Calculated properties

a SiC(110) [F-43m]/cubic CeO2(110) stack was studied in r2SCAN+rVV10 with HSE06 band edges, where its valence band lineup (film measured from the substrate) equals 1.73 eV and its conduction band lineup (film measured from the substrate) equals 0.481 eV.

Zr on the Ta site in non-crystalline Ta2O5 was studied in HSE06 (remark: this method failed its lab check; a learned potential made the glass; the carrier often lies away from the defect), where its σ[ε(-1/-2)] over sites, level referenced to the VBM equals 0.13 eV.

alpha-quartz germanium dioxide [P3121] was studied in r2SCAN, where its a-axis thermal pressure coefficient at 300 K equals 1.1 MPa/K, its temperature derivative of thermal pressure in the b direction at 300 K equals 1.1 MPa/K and its thermal pressure coefficient along the c axis at 300 K equals 0.68 MPa/K.

Within r2SCAN, BaMg9Au2 [I41/amd] is found to have an imaginary part of the dielectric constant due to interband transitions at 0.5 eV of 97, an imaginary part of the dielectric constant due to interband transitions at 0.75 eV of 70, an imaginary part of the dielectric constant due to interband transitions at 1 eV of 53, an imaginary part of the dielectric constant due to interband transitions at 1.25 eV of 40, an imaginary part of the dielectric constant due to interband transitions at 1.5 eV of 31 and an imaginary part of the dielectric constant due to interband transitions at 2 eV of 17.

Within r2SCAN, rutile CrO2 [P42/mnm] is found to have an average spin moment per Cr atom including induced moments of 2 μB.

a film of cubic TiC(100) on orthorhombic Sr2In2O5(100) was studied in r2SCAN+rVV10, where its smallest cross-interface atomic separation equals 1.84 Å.

Within r2SCAN, AgAu4Zn15 [P4/mmm] is found to have an E_form of -0.1 eV atom⁻¹.

Ba2AlGeP [P21/m] was studied in r2SCAN+rVV10 shifted to the HSE06 gap, where its calculated blueshift of the absorption onset from the bandgap equals 0.28 eV, its direct absorption onset at α = 10 μm⁻¹ equals 1.09 eV, its absorption coefficient at 589 nm from direct transitions equals 31 per μm and its ideal solar cell efficiency for a 0.5 μm thick absorber with direct absorption only equals 15.7 %.

Within r2SCAN, NiRhPt2 [P4/mmm] is found to have a (ρλ)_max (worst transport axis) of 5.44 ×10⁻¹⁶ Ω m² and a degree of spin polarization of the current of -1 %.

Within PBEsol, CuHg2InSe4 [I-4] ((001) biaxial strain, ε = -0.5%) is found to have a lowest ω_opt(Γ) (< 0 if imaginary) of 28.84 cm-1.

Within r2SCAN, Sc4Au3Al [R-3m] is found to have a (ρλ)_max (worst transport axis) of 26.2 ×10⁻¹⁶ Ω m².

Pb on the Ga site (site 4 of 4) in ordered Ga0.5Al0.5As0.25Sb0.75 [Pm] (on 1 of 8 sublattice sites) was studied in r2SCAN+SOC (remark: doubtful: it includes the strain energy of another functional's geometry), where its substitution energy equals 1.4 eV.